At the DFT (r2SCAN) level, MnNbSi (No. 189) shows a bulk modulus of 156 GPa.

At the PET-OMat-S+D3(BJ) (machine-learned potential) level, MoSeTe (No. 160) shows a bulk modulus of 55 GPa.